First-principles data

According to DD-RSH-CAM with spin-orbit coupling, SrB4S7 (No. 31) has a computed E_g of 4.26 eV.
According to r²SCAN, Fr2BaNb2O7 (C2/m) has a Ba 5p electron count per atom (filled states) of 5.9, a mean energy of the filled barium 5p states measured from the valence band edge of -10.17 eV, a Nb 4d electron count per atom (filled states) of 2.6, a mean energy of the filled niobium 4d states measured from the valence band edge of -3.31 eV, an O 2p electron count per atom (filled states) of 5.0 and a mean energy of the filled oxygen 2p states measured from the valence band edge of -1.96 eV.
At the r²SCAN+rVV10 level, rhombohedral Al4C3(0001) with a TiO2(110) [P4_2/mnm] overlayer shows a work of separation per unit area of 0.87 J m⁻², a minimum interfacial distance of 1.92 Å and an interface dipole barrier of 0.92 eV.
According to GGA-PBE, rock salt SmTe (4f states included as valence states) has a net spin moment of 2.98 Bohr magnetons per atom.
According to HSE, interstitial Au in amorphous Si2N2O (remark: this method failed its lab check in oxides; a learned potential made the glass; often metastable; the carrier often lies away from the defect) has a SD of the (+2/+1) level above E_V over sites of 0.46 eV.
According to r²SCAN + SOC, VMnNiPt (Pmmm) has an orbital moment μ_L of Pt for spins parallel to the a axis of 0.045 Bohr magnetons.
At the r²SCAN level, the (001) facet of Ca2TiReO6 (No. 14) shows a surface formation energy of 1.47 J m⁻².
According to r²SCAN+rVV10, CsTlAg2Cl4 (I222) has an electron effective mass of 1.20 m_0.
According to r²SCAN+rVV10, C16H12N2O4PbS (P-1) has an EFG V_zz (Pb) of -19.8 ×10²¹ V/m², an asymmetry parameter of the electric field gradient at Pb of 0.68, an EFG V_zz (S) of -27.4 ×10²¹ V/m², an asymmetry parameter of the electric field gradient at S of 0.58, an abs(C_Q) for S of 46.0 MHz and a highest S NQR frequency of 24.3 MHz.
According to r²SCAN + SOC, n-type conduction in CaPtSi3 (No. 107) (remark: The undoped crystal's own electrons and holes change the coefficient by 10 μV/K or more up to 10²¹ per cm³ at 300 K, up to 10²¹ at 600 K and up to 10²¹ at 900 K, and the second set's often at heavier doping and lower temperature too. Those values hang on the overlap, and on giving electrons and holes the same relaxation time) has a thermoelectric power (TEP) at 300 K with doping of 1e+18 per cubic centimetre of -1 μV/K, a thermoelectric power (TEP) at 300 K with doping of 1e+19 per cubic centimetre of -1 μV/K, a thermoelectric power (TEP) at 300 K with doping of 1e+20 per cubic centimetre of -1 μV/K and a thermoelectric power (TEP) at 300 K with doping of 1e+21 per cubic centimetre of -1 μV/K.
At the r²SCAN level, Cu2U3S7 (No. 173) shows an electron effective mass of 6.40 m_0.
At the r²SCAN level, ZrRh3 on AlN(10-10) shows an interfacial energy of 1.99 J m⁻².
At the r²SCAN level, Mg2HgZn2Se5 (I-4m2) (at 0.5 GPa) shows a mean atomic volume of 25.2 A^3/atom.
At the r²SCAN level, NaP4N7 (No. 15) (temp. 600 K) shows a median phonon group velocity (heat-carrying modes, minimum-κ direction) of 2.9 km/s and a median τ of heat-carrying phonons along the direction of lowest κ of 6.9 ps.
At the r²SCAN+rVV10 level, hexagonal Sc5Ge3(0001) with a hexagonal WB2(0001) overlayer shows a work of separation per unit area of 3.66 J m⁻², a minimum interfacial distance of 2.63 Å and a contact potential difference (CPD) of 0.702 eV.
According to HSE, YS2Br2 (No. 2) has a computed band gap of the monolayer of 2.44 eV.
At the r²SCAN level, IrBiP (No. 14) shows a square root of the a-axis mean-square displacement of P at 298 K of 0.064 Å, a b-axis RMS displacement of P at 298 K of 0.062 Å and a √⟨u_c²⟩ of P at 298 K of 0.062 Å.
According to r²SCAN, ScRh4In3 (No. 139) has an ε_2 at 0.5 eV excluding the intraband (Drude) term of 31, an ε_2 at 0.75 eV excluding the intraband (Drude) term of 22, an ε_2 at 1 eV excluding the intraband (Drude) term of 21, an ε_2 at 1.25 eV excluding the intraband (Drude) term of 23, an ε_2 at 1.5 eV excluding the intraband (Drude) term of 21 and an ε_2 at 2 eV excluding the intraband (Drude) term of 18.
According to r²SCAN, VCo4Ga3 (No. 139) (remark: the magnetic order is undecided) has a largest site-resolved magnetic moment of 1.05 Bohr magnetons, a magnetization of 0.00 T, an absolute value of the spin polarization at E_F of 0.00 % and a ferromagnetic stabilization energy relative to the lowest competing magnetic order of -3 meV per magnetic atom.
At the HSE level, BiCdInCl6 (No. 163) shows a computed minimum direct energy gap of 3.67 eV, a computed electronic band gap E_g with SOC included of 2.49 eV and a computed min. direct gap (incl. SOC) of 2.56 eV.
At the DD-RSH-CAM level, a vanadium-on-lutetium antisite in zircon-type LuVO4 shows a (2+/1+) charge transition level above the VBM of 0.42 eV, a (2+/1+) charge transition level below the CBM of 5.57 eV, a (1+/0) charge transition level above the VBM of 2.17 eV, a (1+/0) charge transition level below the CBM of 3.82 eV, a (0/1-) charge transition level above the VBM of 4.88 eV and a (0/1-) charge transition level below the CBM of 1.11 eV.
At the r²SCAN level, Sr2Pd3ZnSb4 (P-4m2) shows an absorption cross section per unit volume of a small sphere in water from 400 to 700 nm of 19 μm²/μm³ and an absorption cross section per unit volume of a small sphere in water from 700 to 1350 nm of 9.9 μm²/μm³.
According to GGA-PBEsol, NiAg (No. 166) has a mean atomic volume of 13.6 A^3/atom.
At the r²SCAN + SOC level, electrons in Ba4ZrTi3O12 (R-3m) shows a max. power factor/τ (Seebeck magnitude ≥ 100 μV/K, T = 300 K) of 3.4 ×10¹⁰ W/(m K² s).